DFT results

According to r²SCAN + SOC, electrons in Hg3CdS4 (I-42m) (remark: The undoped crystal's own electrons and holes change the coefficient by 10 μV/K or more up to 10¹⁸ per cm³ at 600 K and up to 10¹⁹ at 900 K, and the second set's often at heavier doping and lower temperature too. Those values hang on the gap, and on giving electrons and holes the same relaxation time. r2SCAN usually makes a gap too narrow. HSE06 gives these bands a gap of 0.82 eV) has a highest power factor over relaxation time (300 K) of 0.68 ×10¹⁰ W/(m K² s), a highest power factor over relaxation time (600 K) of 2.1 ×10¹⁰ W/(m K² s) and a highest power factor over relaxation time (900 K) of 4.4 ×10¹⁰ W/(m K² s). At the r²SCAN + SOC level, electrons in Sr2CdAs2 (Cmc21) shows a highest power factor over relaxation time (with a coefficient of at least 100 microvolt per K, 300 K) of 1.4 ×10¹⁰ W/(m K² s), a highest power factor over relaxation time (with a coefficient of at least 100 microvolt per K, 600 K) of 3.9 ×10¹⁰ W/(m K² s) and a highest power factor over relaxation time (with a coefficient of at least 100 microvolt per K, 900 K) of 11 ×10¹⁰ W/(m K² s). At the HSE06 + SOC level, positive charge carriers (holes) in ordered SnSe0.25S0.75 (Pm) shows a highest power factor over relaxation time (300 K) of 6.1 ×10¹⁰ W/(m K² s) and a highest power factor over relaxation time (900 K) of 29 ×10¹⁰ W/(m K² s). At the HSE06 + SOC level, electrons in BaReH9 (P63/mmc) shows a highest power factor over relaxation time (900 K) of 34 ×10¹⁰ W/(m K² s). At the r²SCAN + SOC level, electrons in the conduction band of GeS2 (germanium disulphide) (I-42d) shows a highest power factor over relaxation time (300 K) of 10 ×10¹⁰ W/(m K² s), a highest power factor over relaxation time (600 K) of 30 ×10¹⁰ W/(m K² s) and a highest power factor over relaxation time (900 K) of 49 ×10¹⁰ W/(m K² s). At the HSE06 + SOC level, positive charge carriers (holes) in ordered Mg0.5Zn0.5Se (Pna2_1) shows a highest power factor over relaxation time (300 K) of 7.0 ×10¹⁰ W/(m K² s), a highest power factor over relaxation time (600 K) of 19 ×10¹⁰ W/(m K² s) and a highest power factor over relaxation time (900 K) of 32 ×10¹⁰ W/(m K² s). At the HSE06 + SOC level, positive charge carriers (holes) in BeP2 (beryllium diphosphide) (C2/c) shows a highest power factor over relaxation time (with a coefficient of at least 100 microvolt per K, 300 K) of 9.4 ×10¹⁰ W/(m K² s). According to r²SCAN + SOC, positive charge carriers (holes) in VAs2 (vanadium diarsenide) (C2/m) (remark: The undoped crystal's own electrons and holes change the coefficient by 10 μV/K or more up to 10²¹ per cm³ at 300 K, up to 10²¹ at 600 K and up to 10²¹ at 900 K, and the second set's often at heavier doping and lower temperature too. Those values, of which some even have their sign reversed, hang on the overlap, and on giving electrons and holes the same relaxation time. r2SCAN can close a real gap. HSE06 gives these bands no gap) has a highest power factor over relaxation time (300 K) of 4.1 ×10¹⁰ W/(m K² s), a highest power factor over relaxation time (600 K) of 9.1 ×10¹⁰ W/(m K² s) and a highest power factor over relaxation time (900 K) of 10 ×10¹⁰ W/(m K² s).